Q: What does DFT-r2SCAN give for orthorhombic Mo2 Ta3 W3 (Immm) (under uniaxial strain of +1.2% in the [001] direction)?
A: The distance from Ta to its farthest first-shell neighbor is 2.845 Å and the average strain perpendicular to the loading direction is -0.371 %.